Nb2IrPt5 (#139) was studied in PET-OMat-S (machine-learned potential), where its unit cell volume (16 atoms) equals 253.8 Å³. Within PBE, B2 ScPt is found to have a unit cell volume of 36.06 Å³ and a number of formula units Z of 1. Within r2SCAN+rVV10, YSb3Te6 (#160) is found to have a unit cell volume (hexagonal axes) of 993.0 Å³ and a number of atoms in the cell of 30. MoSi2-type Ti2Zn was studied in PET-MAD-S 1.6 (machine-learned potential) (remark: doubtful: it relaxed to a cell whose proportions differ from the given one's by over 8%), where its unit cell volume (6 atoms) equals 96.92 Å³. LiFePdF6 (#163) was studied in r2SCAN, where its unit cell volume equals 207.9 Å³, its number of formula units Z equals 2 and its volume per atom equals 11.55 Å³. Within r2SCAN, ScRhAl (#189) is found to have a unit cell volume (9 atoms) of 152.6 Å³. Sn2Te (#11) was studied in r2SCAN+rVV10, where its unit cell volume equals 216.9 Å³ and its number of atoms in the cell equals 6. Within vdW-DF2, ScKTe2 (P-3m1) is found to have a unit cell volume (4 atoms) of 141.3 Å³. Within r2SCAN, AgNb3O8 (#15) is found to have a unit cell volume of 602.5 Å³ and a number of formula units Z of 4. Within LDA, L12 ZrPt3 (Pm-3m) is found to have a unit cell volume of 62.36 Å³ and a number of formula units Z of 1. Within PBEsol, NiAgCu2 (#166) is found to have a unit cell volume (hexagonal axes, 12 atoms) of 150.6 Å³. rutile NbO2 (P42/mnm) was studied in LDA, where its unit cell volume equals 68.65 Å³ and its number of formula units Z equals 2. HfAl2 (#191) was studied in r2SCAN, where its unit cell volume equals 52.27 Å³, its number of atoms in the cell equals 3 and its volume per atom equals 17.42 Å³. Within SevenNet-0 (machine-learned potential), CaSe3 (#25) is found to have a unit cell volume of 103.9 Å³ and a number of atoms in the cell of 4. Within r2SCAN+U, Mg2CoTa2O8 (C2/c) is found to have a unit cell volume (52 atoms) of 577.2 Å³. CdZn7S6Se2 (P3m1) was studied in r2SCAN, where its unit cell volume equals 336.3 Å³ and its number of formula units Z equals 1. LaAg2Ga3 (#191) was studied in r2SCAN, where its unit cell volume equals 118.6 Å³ and its number of formula units Z equals 1. BScN2 (#164) was studied in rev-vdW-DF2, where its unit cell volume equals 94.88 Å³ and its number of atoms in the cell equals 8. rock-salt BaSe (#225) was studied in LDA+SOC, where its unit cell volume equals 273.0 Å³, its number of formula units Z equals 4 and its volume per atom equals 34.13 Å³. AgAuS2 (#12) was studied in vdW-DF3-opt1, where its unit cell volume (8 atoms) equals 158.8 Å³. Within MS1, B2 MnPd (Pm-3m) (remark: not the ground state) is found to have a unit cell volume of 29.59 Å³, a number of atoms in the cell of 2 and a volume per atom of 14.79 Å³. A15 V3Si (Pm-3n) was studied in BLYP, where its unit cell volume equals 108.7 Å³ and its number of formula units Z equals 2. Within revPBE, Ga4TeSe2S (#8) is found to have a unit cell volume (16 atoms) of 428.8 Å³. Within MACE-MPA-0 (machine-learned potential), CaRuNiGa2 (#119) is found to have a unit cell volume (Z = 2) of 182.0 Å³ and a volume per atom of 18.20 Å³. Nb3Ir (#223) was studied in PET-OMat-S (machine-learned potential), where its unit cell volume (8 atoms) equals 138.7 Å³ and its volume per atom equals 17.33 Å³. KCrSe2 (#166) was studied in r2SCAN, where its unit cell volume (hexagonal axes) equals 282.1 Å³ and its number of formula units Z equals 3. Ti2Ni3Si4 (#164) was studied in r2SCAN, where its unit cell volume (9 atoms) equals 126.4 Å³. Within r2SCAN, Y3AlS6 (#36) is found to have a unit cell volume (Z = 4) of 914.4 Å³. Sc4AsS2 (#63) was studied in r2SCAN, where its unit cell volume equals 537.3 Å³ and its number of formula units Z equals 4. Ta3V8Sn (#156) was studied in r2SCAN, where its unit cell volume equals 180.8 Å³ and its number of formula units Z equals 1. In3Ga3N4As2 (#8) was studied in PBEsol, where its unit cell volume equals 401.7 Å³ and its number of formula units Z equals 2. Within LDA, Be2SnSiN4 (#121) is found to have a unit cell volume (16 atoms) of 150.0 Å³.